Simulation summary

Task: estimate the r2SCAN with spin–orbit coupling result for electrons in InSbSe2 (space group R-3m) (remark: The undoped crystal's own electrons and holes change the coefficient by 10 μV/K or more up to 10²⁰ per cm³ at 300 K, up to 10²⁰ at 600 K and up to 10²⁰ at 900 K, and the second set's often at heavier doping and lower temperature too. Those values, of which some even have their sign reversed, hang on the overlap, and on giving electrons and holes the same relaxation time. r2SCAN can close a real gap. HSE06 gives these bands no gap).
Answer: Seebeck coefficient at 600 K (doping 1e+18 per cm³) 24 μV/K, Seebeck coefficient at 600 K (doping 1e+19 per cm³) 16 μV/K, Seebeck coefficient at 600 K (doping 1e+20 per cm³) -52 μV/K and Seebeck coefficient at 600 K (doping 1e+21 per cm³) -68 μV/K

Task: estimate the r2SCAN+U result for ZnFeF5 (space group P21/c).
Answer: field gradient Vzz (Zn) 6.72 ×10²¹ V/m², field gradient's asymmetry (Zn) 0.67, quadrupole coupling size (Zn) 19.8 MHz, highest NQR line (Zn) 5.54 MHz, field gradient Vzz (Fe) 3.37 ×10²¹ V/m² and field gradient's asymmetry (Fe) 0.18

Task: estimate the r²SCAN result for Sc6RhZn2 (space group Immm).
Answer: volume 20 Å³/atom

Task: estimate the r2SCAN+rVV10 result for Cs3Ca2NpS6 (space group C2/m).
Answer: sizes of spin moments (with spin-orbit coupling, Np) 2.19 μB and net spin moment (with spin-orbit coupling) 1.90 μB per formula unit

Experimentally, ZrO2 (phase not stated) has a refractive index of 2.1 (at 633 nm).
Q: What does HSE06+BSE give for anatase-type zirconia?
A: The binding energy of the lowest direct exciton is 0.608 eV, the energy of the lowest bright exciton is 5.191 eV and the refractive index at 589 nm with excitons is 2.105.

Task: estimate the OFR2 result for AuSnSb (space group F-43m).
Answer: formation energy 0.0 eV/atom

Q: What does r2SCAN+U+rVV10 give for Cs3Cr2SnCl9 (space group C2)?
A: The mean Bader charge (Cs) is 0.88 e, the mean Bader charge (Cr) is 1.39 e, the mean Bader charge (Sn) is 1.35 e and the mean Bader charge (Cl) is -0.75 e.

Q: What does r²SCAN give for NdMnB4 (space group Pbam)?
A: The net moment without 4f moments is 0.00 μB per formula unit.

Q: What does r2SCAN+rVV10 give for Ba2OS (space group R-3m)?
A: The electrons per atom (filled shells, Ba 5p) is 6.0, the band centre from the valence band top (filled shells, Ba 5p) is -11.40 eV, the electrons per atom (filled shells, O 2p) is 5.4, the band centre from the valence band top (filled shells, O 2p) is -0.88 eV, the electrons per atom (filled shells, S 3p) is 5.5 and the band centre from the valence band top (filled shells, S 3p) is -0.81 eV.

Q: What does r2SCAN with spin–orbit coupling give for conduction electrons in tetragonal cesium azide?
A: The Seebeck coefficient at 900 K (doping 1e+18 per cm³) is -742 μV/K, the Seebeck coefficient at 900 K (doping 1e+19 per cm³) is -544 μV/K, the Seebeck coefficient at 900 K (doping 1e+20 per cm³) is -349 μV/K and the Seebeck coefficient at 900 K (doping 1e+21 per cm³) is -168 μV/K.

Task: estimate the r2SCAN+rVV10 result for C13H28N2O13 (space group P1).
Answer: elastic constant (C44) 1.6 GPa, elastic constant (C55) 5.3 GPa, elastic constant (C66) 6.7 GPa, elastic constant (C14) -0.9 GPa, elastic constant (C15) 1.7 GPa and elastic constant (C16) 2.0 GPa

Q: What does OFR2 give for S substituting for Se in ZnIr2Se4 (space group I41/amd) (1 in 16)?
A: The theoretical widest gap near the Fermi level is 0.666 eV and the theoretical gap between filled and empty levels is 0.666 eV.

Task: estimate the r²SCAN result for Y2MgPd3 (space group P-3m1).
Answer: electrons per atom (filled shells, Y 4d) 2.1, band centre from the Fermi level (filled shells, Y 4d) -2.54 eV, electrons per atom (filled shells, Pd 4d) 9.4 and band centre from the Fermi level (filled shells, Pd 4d) -3.30 eV

Q: What does r²SCAN give for Chevrel-phase TlMo6Se8?
A: The wavelength (dip in reflectance) is 470 nm and the reflectance (dip in reflectance) is 38 %.

Task: estimate the r²SCAN result for CaIr2Ga3 (space group Cmcm).
Answer: volume 18 Å³/atom

Q: What does r²SCAN give for the (100) zinc blende manganese selenide surface (terminated by a half-occupied layer of Mn over Se, from the bulk band edges)?
A: The surface electron affinity is 5.1 eV.

Task: estimate the r²SCAN result for magnesium dimolybdate (space group P2_1).
Answer: formation energy -2.2 eV/atom

Task: estimate the HSE06 with spin–orbit coupling result for holes in Na2Ga2GeS6 (space group Fdd2).
Answer: Seebeck coefficient at 600 K (doping 1e+18 per cm³) 709 μV/K, Seebeck coefficient at 600 K (doping 1e+19 per cm³) 512 μV/K, Seebeck coefficient at 600 K (doping 1e+20 per cm³) 319 μV/K and Seebeck coefficient at 600 K (doping 1e+21 per cm³) 153 μV/K

Task: estimate the r2SCAN+D3(BJ) result for GaBNAs (space group P-6m2).
Answer: lattice constant a 3.276 Å, lattice constant c 6.909 Å, density 4.383 g/cm³, mean distance to the nearest neighbour 1.891 Å, shortest distance from B to its first shell of neighbours 1.891 Å and longest distance from B to its first shell of neighbours 1.891 Å

Task: estimate the r²SCAN result for CaNi4P2 (space group P4_2/mnm).
Answer: volume 13 Å³/atom

Task: estimate the r2SCAN+rVV10 result for Ag8Cd3Sn4VSe12S4 (space group Cm) (remark: the magnetic order is undecided).
Answer: net magnetic moment 0.0 μB/atom

Q: What does G0W0 from r2SCAN (with r2SCAN's spin-orbit coupling added) give for CdAl4As2Se4 (space group C222)?
A: The theoretical least direct gap by G0W0 with spin-orbit coupling is 2.80 eV and the theoretical excess of the least direct gap over the band gap by G0W0 with spin-orbit coupling is 0.00 eV.

Task: estimate the r²SCAN result for YSc3Rh4 (space group R-3m).
Answer: bulk modulus 139 GPa

Task: estimate the r2SCAN+rVV10 result for a-SiBON (27.5 at.% Si, 12.4 at.% B, 33.1 at.% O and 27 at.% N) (remark: a learned potential made the glass).
Answer: longitudinal speed of sound 7.50 km/s and transverse speed of sound 4.39 km/s

Task: estimate the r2SCAN with HSE06 band edges result for Va_O in barium arsenate (space group R-3m) (site 18h at 0.16 0.84 0.57) (remark: further charges may be stable).
Answer: zero phonon line (electron capture at charge +2) 3.47 eV, relaxation energy (electron capture at charge +2) 2.82 eV, mean phonon energy (electron capture at charge +2) 27 meV, lower bound on the Huang Rhys factor (electron capture at charge +2) 103.6 and classical barrier to nonradiative capture (electron capture at charge +2) 0.04 eV

Q: What does r²SCAN give for La2PdAg2 (space group Amm2)?
A: The elastic constant (C11) is 80.1 GPa, the elastic constant (C12) is 55.6 GPa, the elastic constant (C13) is 39.4 GPa, the elastic constant (C22) is 86.9 GPa, the elastic constant (C23) is 58.1 GPa and the elastic constant (C33) is 98.3 GPa.

Q: What does r²SCAN give for Y2Sc2Sn2N (space group I4/mmm)?
A: The mean interband ε2 from 800 to 2500 nm is 19.

Q: What does r2SCAN+rVV10 shifted to the HSE06 gap give for SrSe3 (space group P21)?
A: The refractive index at 589 nm (perpendicular to the bc plane) is 3.38, the refractive index at 589 nm (along b) is 4.72 and the refractive index at 589 nm (along c) is 5.78.

Q: What does PET-MAD-S 1.6 (machine-learned potential) give for MgLa2Zn3Al4 (space group P-4m2)?
A: The shear modulus (Hill average) is 38.06 GPa, the Young's modulus (Hill average) is 96.10 GPa, the elastic constant C11 is 108.9 GPa, the elastic constant C12 is 39.90 GPa, the elastic constant C13 is 53.37 GPa and the elastic constant C33 is 95.60 GPa.

Task: estimate the r2SCAN+U result for Li7Co3Mn2O12 (space group C2/m).
Answer: formation energy -1.9 eV/atom

Task: estimate the r²SCAN result for Ti4ON3 (space group Pm-3m).
Answer: elastic constant (C11) 606 GPa, elastic constant (C12) 123 GPa and elastic constant (C44) 143 GPa

Task: estimate the r2SCAN with HSE06 band edges result for interstitial N in Ba3P6O6N8 (space group P-3) (in equilibrium with the phases into which the crystal would decompose) (remark: further charges may be stable).
Answer: formation energy with Fermi level in mid gap 2.48 eV